First-principles data

ZrNbAl6 [C2/m]; AM05; cell volume V (16 atoms): 262.4 Å³
NaLaS2 [I4_1/amd]; PET-MAD-S 1.6 (machine-learned potential); cell volume V: 405.4 Å³; number of formula units Z: 4